{"compound": "LuCu2O4", "space_group": "I4_1/a, tetragonal", "method": "r2SCAN+U", "elastic shear modulus [GPa]": 77, "Young's modulus [GPa]": 202}
{"compound": "TiV2C2", "space_group": "R-3m, rhombohedral", "method": "r²SCAN", "elastic shear modulus [GPa]": 140, "Young's modulus [GPa]": 351}
{"compound": "Ca5In2Sb6", "space_group": "Pbam, orthorhombic", "experiment": "shear modulus = 21.9 GPa (speed of sound)", "method": "r2SCAN+rVV10", "elastic shear modulus [GPa]": 24, "Young's modulus [GPa]": 61}
{"compound": "LiCaAlN2", "space_group": "P2_1/c, monoclinic", "method": "r²SCAN", "elastic shear modulus [GPa]": 99, "Young's modulus [GPa]": 232}
{"compound": "Sc2ZrO", "space_group": "Cmmm", "method": "r²SCAN", "elastic shear modulus [GPa]": 58.3, "Young's modulus [GPa]": 144, "lateral contraction ratio ν": 0.24, "ρ [g cm⁻³]": 4.58, "bulk modulus of elasticity [GPa]": 91.4, "AU": 0.15}
{"compound": "LaB", "space_group": "Cmcm", "method": "r2SCAN+rVV10", "elastic shear modulus [GPa]": 19.7, "Young's modulus [GPa]": 52.3, "lateral contraction ratio ν": 0.33, "ρ [g cm⁻³]": 5.61, "bulk modulus of elasticity [GPa]": 45.8, "AU": 25}
{"compound": "AgNb4S8", "space_group": "R3m, rhombohedral", "method": "r2SCAN+rVV10", "elastic shear modulus [GPa]": 33.3, "Young's modulus [GPa]": 83.8, "lateral contraction ratio ν": 0.26, "ρ [g cm⁻³]": 4.93, "bulk modulus of elasticity [GPa]": 49.4, "AU": 3.5}
{"compound": "Ba8Pt3S", "space_group": "R-3m, rhombohedral", "method": "r2SCAN+rVV10", "elastic shear modulus [GPa]": 6.3, "Young's modulus [GPa]": 16.9, "lateral contraction ratio ν": 0.33, "ρ [g cm⁻³]": 5.26, "bulk modulus of elasticity [GPa]": 16.0, "AU": 2.2}
{"compound": "V4O7F5", "space_group": "P1, triclinic", "method": "r2SCAN+U", "elastic shear modulus [GPa]": 40, "Young's modulus [GPa]": 80}
{"compound": "Mg2MoPt9", "space_group": "P4/mmm, tetragonal", "method": "r²SCAN", "elastic shear modulus [GPa]": 99.9, "Young's modulus [GPa]": 262, "lateral contraction ratio ν": 0.31, "ρ [g cm⁻³]": 17.3, "bulk modulus of elasticity [GPa]": 228, "AU": 0.23}
{"compound": "La2MnGe3", "space_group": "Pmm2, orthorhombic", "method": "r²SCAN", "elastic shear modulus [GPa]": 43.1, "Young's modulus [GPa]": 107, "lateral contraction ratio ν": 0.25, "ρ [g cm⁻³]": 6.42, "bulk modulus of elasticity [GPa]": 69.8, "AU": 0.14}
{"compound": "C6H8MnN10O2", "space_group": "Aea2, orthorhombic", "method": "r2SCAN+rVV10", "elastic shear modulus [GPa]": 14.0, "Young's modulus [GPa]": 36.6, "lateral contraction ratio ν": 0.31, "ρ [g cm⁻³]": 2.01, "bulk modulus of elasticity [GPa]": 30.9, "AU": 3.6}
{"compound": "CuAuF4", "space_group": "P-1, triclinic", "method": "r²SCAN", "elastic shear modulus [GPa]": 17.5, "Young's modulus [GPa]": 45.6, "lateral contraction ratio ν": 0.30, "ρ [g cm⁻³]": 6.66, "bulk modulus of elasticity [GPa]": 28.3, "AU": 2.8}
{"compound": "Pt2CuIn", "space_group": "I4/mmm, tetragonal", "method": "r²SCAN", "elastic shear modulus [GPa]": 60.0, "Young's modulus [GPa]": 163, "lateral contraction ratio ν": 0.36, "ρ [g cm⁻³]": 15.3, "bulk modulus of elasticity [GPa]": 191, "AU": 0.58}
{"compound": "Ba3Cu2Ge4", "space_group": "C2/m", "method": "r²SCAN", "elastic shear modulus [GPa]": 30.8, "Young's modulus [GPa]": 76.7, "lateral contraction ratio ν": 0.25, "ρ [g cm⁻³]": 5.76, "bulk modulus of elasticity [GPa]": 50.2, "AU": 0.06}
{"compound": "CsAg", "space_group": "Fm-3m, cubic", "method": "r²SCAN", "elastic shear modulus [GPa]": 3, "Young's modulus [GPa]": 8}
{"compound": "safflorite (CoAs2)", "space_group": "Pnnm, orthorhombic", "experiment": "density = 7.2 g/cm³ (safflorite, orthorhombic, mineral, specific gravity)", "method": "r²SCAN", "elastic shear modulus [GPa]": 101, "Young's modulus [GPa]": 244, "lateral contraction ratio ν": 0.21, "ρ [g cm⁻³]": 7.53, "bulk modulus of elasticity [GPa]": 137, "AU": 1.0}
{"compound": "Co4ZnSi3", "space_group": "R3, rhombohedral", "method": "r²SCAN", "elastic shear modulus [GPa]": 122, "Young's modulus [GPa]": 308}
{"compound": "hexagonal UPt3", "experiment": "density = 19.4 g/cm³ (hexagonal, from lattice parameters), bulk modulus = 208 GPa (hexagonal, adiabatic, approximate)", "method": "r²SCAN", "elastic shear modulus [GPa]": 42.3, "Young's modulus [GPa]": 119, "lateral contraction ratio ν": 0.40, "ρ [g cm⁻³]": 19.2, "bulk modulus of elasticity [GPa]": 204, "AU": 0.39}
{"compound": "Ca6MoO8", "space_group": "Fm-3m, cubic", "method": "r²SCAN", "elastic shear modulus [GPa]": 72, "Young's modulus [GPa]": 178}
{"compound": "DyRu2P2", "space_group": "I4/mmm", "method": "r²SCAN", "elastic shear modulus [GPa]": 109, "Young's modulus [GPa]": 272, "lateral contraction ratio ν": 0.24, "ρ [g cm⁻³]": 9.16, "bulk modulus of elasticity [GPa]": 175, "AU": 0.25}
{"compound": "Sr3Al2Si2", "space_group": "Immm, orthorhombic", "method": "r²SCAN", "elastic shear modulus [GPa]": 34.0, "Young's modulus [GPa]": 81.8, "lateral contraction ratio ν": 0.20, "ρ [g cm⁻³]": 3.16, "bulk modulus of elasticity [GPa]": 45.4, "AU": 0.18}
{"compound": "SrAu4Ge2", "space_group": "C2/m", "method": "r²SCAN", "elastic shear modulus [GPa]": 21.5, "Young's modulus [GPa]": 59.0, "lateral contraction ratio ν": 0.37, "ρ [g cm⁻³]": 11.2, "bulk modulus of elasticity [GPa]": 75.9, "AU": 3.5}
{"compound": "C9H8ClCoN3O3", "space_group": "Cc, monoclinic", "method": "r2SCAN+rVV10", "elastic shear modulus [GPa]": 10.4, "Young's modulus [GPa]": 27.4, "lateral contraction ratio ν": 0.32, "ρ [g cm⁻³]": 1.84, "bulk modulus of elasticity [GPa]": 16.5, "AU": 11}
{"compound": "SrSi7N10", "space_group": "Pc", "method": "r²SCAN", "elastic shear modulus [GPa]": 104, "Young's modulus [GPa]": 257, "lateral contraction ratio ν": 0.24, "ρ [g cm⁻³]": 3.32, "bulk modulus of elasticity [GPa]": 164, "AU": 0.20}
{"compound": "Au5Zn4Al", "space_group": "P4/mmm, tetragonal", "method": "r²SCAN", "elastic shear modulus [GPa]": 22.2, "Young's modulus [GPa]": 63.3, "lateral contraction ratio ν": 0.42, "ρ [g cm⁻³]": 13.5, "bulk modulus of elasticity [GPa]": 137, "AU": 9.5}
{"compound": "Sr2Ru7O18", "space_group": "P-1, triclinic", "method": "r²SCAN", "elastic shear modulus [GPa]": 63.7, "Young's modulus [GPa]": 164, "lateral contraction ratio ν": 0.29, "ρ [g cm⁻³]": 6.16, "bulk modulus of elasticity [GPa]": 124, "AU": 0.92}
{"compound": "CrRuZn2", "space_group": "P4mm, tetragonal", "method": "r²SCAN", "elastic shear modulus [GPa]": 71.7, "Young's modulus [GPa]": 185, "lateral contraction ratio ν": 0.29, "ρ [g cm⁻³]": 8.74, "bulk modulus of elasticity [GPa]": 147, "AU": 2.0}
{"compound": "WSb3C8N8H20F24", "space_group": "P1, triclinic", "method": "r2SCAN+rVV10", "elastic shear modulus [GPa]": 10, "Young's modulus [GPa]": 25}
{"compound": "Sc2FeNi4AlB2", "space_group": "P4/mbm", "method": "r²SCAN", "elastic shear modulus [GPa]": 82, "Young's modulus [GPa]": 213}
{"compound": "Tl2Te", "space_group": "P-3m1, trigonal", "method": "r2SCAN+rVV10", "elastic shear modulus [GPa]": 12, "Young's modulus [GPa]": 31}
{"compound": "Ti4GaAl3", "space_group": "Pmmm", "method": "r²SCAN", "elastic shear modulus [GPa]": 78.2, "Young's modulus [GPa]": 192, "lateral contraction ratio ν": 0.23, "ρ [g cm⁻³]": 4.46, "bulk modulus of elasticity [GPa]": 117}